Calculated properties

We ran r²SCAN on GaO₃Si (P-31m) and found that its E_f is -2.46 eV/atom.
We ran r²SCAN on intermetallic Sr₄CuIn₃ (Pmm2) and found that its computed band gap is 0.00 eV.
When calcium europium aluminum oxide (CaEuAl₃O₇) (P2₁) is calculated with r²SCAN, the energy above hull (E_hull) is 24 meV atom⁻¹, the energy of cohesion is 6.20 eV/atom and the density is 4.21 g/cm3.
When conduction electrons in praseodymium platinum boride (PrPt₃B) (P4mm) is calculated with r²SCAN with spin–orbit coupling (remark: The undoped crystal's own electrons and holes change the coefficient by 10 μV/K or more up to 10²⁰ per cm³ at 300 K, up to 10²¹ at 600 K and up to 10²¹ at 900 K, and the second set's often at heavier doping and lower temperature too. Those values hang on the overlap, and on giving electrons and holes the same relaxation time. r2SCAN can close a real gap. In the DFT code and without spin-orbit coupling, HSE06 gives these bands no gap), the thermoelectric power (TEP) at 900 K with doping of 1e+18 per cubic centimetre is -4 μV K⁻¹, the thermoelectric power (TEP) at 900 K with doping of 1e+19 per cubic centimetre is -4 μV K⁻¹, the thermoelectric power (TEP) at 900 K with doping of 1e+20 per cubic centimetre is -5 μV K⁻¹ and the thermoelectric power (TEP) at 900 K with doping of 1e+21 per cubic centimetre is -8 μV K⁻¹.
We ran r²SCAN+rVV10 on cubic TaC (100) deposited on body-centered cubic Li (100) and found that its work of separation W_sep is 1.74 J/m2, its shortest distance across the interface is 2.05 angstrom and its interfacial contact potential is 0.46 eV.
We ran r²SCAN on Sr2Ag17 (R-3m) and found that its fraction of daylight transmitted by a 10-nm-thick film is 50 %, its bandwidth of hyperbolic dispersion is 0.00 eV and its avg. Im ε_inter for λ from 800 to 2500 nm is 39.
We ran r²SCAN+U and HSE06 on helvine (Be₃Mn₄O₁₂SSi₃) and found that its highest polar LO phonon frequency is 1025 cm^-1.
We ran r²SCAN on PSbSc₄Te₂ (P2/m) and found that its V/N is 23.8 Å³ per atom.
We ran r²SCAN on intermetallic Zr₂AuIn (P4/mmm) and found that its optical absorption per unit volume of a small spherical particle in water between 400 and 700 nm is 17 μm²/μm³ and its optical absorption per unit volume of a small spherical particle in water between 700 and 1350 nm is 6.1 μm²/μm³.
We ran r²SCAN with spin–orbit coupling on conduction electrons in mercury bromide (HgBr₂) (P-3m1) and found that its largest ratio of power factor to scattering time at 600 K with a thermopower of at least 100 μV/K in magnitude is 5.7 ×10¹⁰ W/(m K² s).
When calcium indium arsenide (Ca₃In₂As₄) (Pnnm) is calculated with r²SCAN+rVV10, the high-frequency edge of the phonon DOS is 260 cm^-1, the highest LO phonon frequency at Γ is 260 cm^-1, the first moment of the normalized phonon density of states is 146 cm^-1, the Debye temp. (from avg. phonon frequency) is 281 K, the largest phonon band gap is 0 cm^-1 and the phonon zero-point energy EZP is 27.2 meV atom⁻¹.
When Ca2Au4ZnSn3 (P-4m2) is calculated with r²SCAN, the Fermi-level DOS including spin-orbit effects is 0.39 per eV per atom.
We ran r²SCAN on intermetallic CaNiCuZn (R3m) (remark: metallic, and in good metals electrons carry most of the heat) and found that its bulk modulus divided by modulus of rigidity is 2.22, its vl is 4.49 km s⁻¹, its shear-wave speed cs is 2.38 km s⁻¹, its average sound speed v_avg is 2.66 km s⁻¹, its Debye temperature is 301 K and its minimal lattice thermal conductivity (k_min) is 0.74 W m-1 K-1.
When Ca2Pd2Si (Fdd2) is calculated with r²SCAN, the average QTAIM charge of Ca is 1.37 e, the average QTAIM charge of Pd is -1.21 e and the average QTAIM charge of Si is -0.32 e.
We ran r²SCAN on MgAg2Au2 (C2/m) and found that its closest Mg–Au contact distance is 2.85 angstrom and its minimum Ag–Ag interatomic distance is 2.87 angstrom.
When Ti3TlN (Pm-3m) is calculated with r²SCAN, the wavelength at the reflectance minimum is 670 nm and the reflectance R(λ_dip) is 43 %.